formula, symmetry, functional, μ_0M_s [T], spin polarisation at the Fermi level [%]
monoclinic Ce4 O11 U2, #5, r2SCAN+U, 0.28, 100